DFT results

* TaPdPt3 (C2/c): r2SCAN plasma energy ħω_p 3.55 eV, Fermi velocity v_F (rms) 3.32 ×10⁵ m/s, ρ_0 × λ 14.6 ×10⁻¹⁶ Ω m², minimum unscreened plasma frequency 2.84 eV, maximum Drude plasma frequency 4.18 eV, product of bulk resistivity and mean free path (ρ_0λ) along the optimal axis 11.6 ×10⁻¹⁶ Ω m²
* AuIrRh2 (P4/mmm, no. 123): r2SCAN plasma energy ħω_p 6.66 eV, Fermi velocity v_F (rms) 5.45 ×10⁵ m/s, ρ_0 × λ 6.37 ×10⁻¹⁶ Ω m², minimum unscreened plasma frequency 5.82 eV, maximum Drude plasma frequency 7.04 eV, product of bulk resistivity and mean free path (ρ_0λ) along the optimal axis 5.60 ×10⁻¹⁶ Ω m²
* GaNi7As2 (I4/mmm, no. 139): r2SCAN plasma energy ħω_p 4.19 eV, Fermi velocity v_F (rms) 5.05 ×10⁵ m/s, ρ_0 × λ 14.9 ×10⁻¹⁶ Ω m², minimum unscreened plasma frequency 4.02 eV, maximum Drude plasma frequency 4.51 eV, product of bulk resistivity and mean free path (ρ_0λ) along the optimal axis 13.6 ×10⁻¹⁶ Ω m²
* Rh3MnV2 (Cmmm, no. 65): r2SCAN plasma energy ħω_p 4.54 eV, Fermi velocity v_F (rms) 4.12 ×10⁵ m/s, ρ_0 × λ 10.7 ×10⁻¹⁶ Ω m², minimum unscreened plasma frequency 3.56 eV, maximum Drude plasma frequency 5.14 eV, product of bulk resistivity and mean free path (ρ_0λ) along the optimal axis 8.60 ×10⁻¹⁶ Ω m²
* Ga4NiCo2Mn (R-3m, no. 166): r2SCAN plasma energy ħω_p 5.69 eV, Fermi velocity v_F (rms) 7.43 ×10⁵ m/s, ρ_0 × λ 12.5 ×10⁻¹⁶ Ω m², minimum unscreened plasma frequency 5.35 eV, maximum Drude plasma frequency 5.86 eV, product of bulk resistivity and mean free path (ρ_0λ) along the optimal axis 11.6 ×10⁻¹⁶ Ω m²
* Zn16PdSc2 (R3m, no. 160): r2SCAN plasma energy ħω_p 3.59 eV, Fermi velocity v_F (rms) 4.55 ×10⁵ m/s, ρ_0 × λ 18.9 ×10⁻¹⁶ Ω m², minimum unscreened plasma frequency 3.36 eV, maximum Drude plasma frequency 4.01 eV, product of bulk resistivity and mean free path (ρ_0λ) along the optimal axis 15.3 ×10⁻¹⁶ Ω m²
* RuCuBaO5 (C2/c, no. 15): r2SCAN+U plasma energy ħω_p 0.58 eV, Fermi velocity v_F (rms) 0.84 ×10⁵ m/s, ρ_0 × λ 141 ×10⁻¹⁶ Ω m², minimum unscreened plasma frequency 0.43 eV, maximum Drude plasma frequency 0.73 eV, product of bulk resistivity and mean free path (ρ_0λ) along the optimal axis 107 ×10⁻¹⁶ Ω m²
* W2Ta5Ti (I4/mmm, no. 139): r2SCAN plasma energy ħω_p 5.90 eV, Fermi velocity v_F (rms) 4.38 ×10⁵ m/s, ρ_0 × λ 6.64 ×10⁻¹⁶ Ω m², minimum unscreened plasma frequency 4.73 eV, maximum Drude plasma frequency 6.41 eV, product of bulk resistivity and mean free path (ρ_0λ) along the optimal axis 5.65 ×10⁻¹⁶ Ω m²
* WTiB (Fmmm, no. 69): r2SCAN plasma energy ħω_p 4.32 eV, Fermi velocity v_F (rms) 3.83 ×10⁵ m/s, ρ_0 × λ 10.7 ×10⁻¹⁶ Ω m², minimum unscreened plasma frequency 3.33 eV, maximum Drude plasma frequency 5.40 eV, product of bulk resistivity and mean free path (ρ_0λ) along the optimal axis 7.24 ×10⁻¹⁶ Ω m²
* Au3Mg6Sr2 (P-62m, no. 189): r2SCAN plasma energy ħω_p 4.54 eV, Fermi velocity v_F (rms) 6.30 ×10⁵ m/s, ρ_0 × λ 15.9 ×10⁻¹⁶ Ω m², minimum unscreened plasma frequency 4.04 eV, maximum Drude plasma frequency 5.42 eV, product of bulk resistivity and mean free path (ρ_0λ) along the optimal axis 11.9 ×10⁻¹⁶ Ω m²
* Ag2Mg3Ba (P6/mmm, no. 191): r2SCAN plasma energy ħω_p 3.97 eV, Fermi velocity v_F (rms) 5.42 ×10⁵ m/s, ρ_0 × λ 18.8 ×10⁻¹⁶ Ω m², minimum unscreened plasma frequency 3.06 eV, maximum Drude plasma frequency 5.34 eV, product of bulk resistivity and mean free path (ρ_0λ) along the optimal axis 11.7 ×10⁻¹⁶ Ω m²
* GaRu3V2 (P4/mmm, no. 123): r2SCAN plasma energy ħω_p 3.97 eV, Fermi velocity v_F (rms) 3.57 ×10⁵ m/s, ρ_0 × λ 12.8 ×10⁻¹⁶ Ω m², minimum unscreened plasma frequency 1.34 eV, maximum Drude plasma frequency 4.77 eV, product of bulk resistivity and mean free path (ρ_0λ) along the optimal axis 9.02 ×10⁻¹⁶ Ω m²